| Compound | Symmetry | Theory | Net moment per formula unit [μB] |
|---|---|---|---|
| silicon sesquioxide | R-3c | HSE | 0.00 |